Within r²SCAN+rVV10, a ZnGeAs2(100)/MgSiAs2(100) junction, fit 3 is found to have a shortest interatomic distance across the interface of 2.41 Å.

Within r²SCAN, Ba2SnN2 in Cmce is found to have an average atomic basin volume of barium from Bader analysis of 26.6 Å³, an average atomic basin volume of tin from Bader analysis of 27.5 Å³ and an average atomic basin volume of nitrogen from Bader analysis of 19.2 Å³.

KCaAsO4 in Cmcm was studied in r²SCAN + spin-orbit coupling, where its r2SCAN gap with SOC equals 4.60 eV.

Within r²SCAN, the (0001) surface plane of Cu3Sn in P63/mmc, hexagonal (4.2 Å thick film) is found to have a DOS within ~0.2 eV of EF of 0.503 states/eV per atom.

Mn5Ge in Cmmm, orthorhombic was studied in optB86b-vdW, where its magnetic moment equals 0.52 μ_B/atom.

Within HSE06 + spin-orbit coupling, SrAg2Te2 in P-3m1, trigonal is found to have an intrinsic σ/τ at 900 K of 0.00025 ×10¹⁸ per Ω m s.

Within r²SCAN, filled skutterudite PrOs4Sb12 is found to have a 5p-projected electron count per Sb site in the occupied bands of 3.2 and a band center ε_5p − EF of occupied Sb states of -2.87 eV.

Within r²SCAN, La3Zn3Al in C2/m is found to have a stiffness matrix element C46 of 2.4 GPa.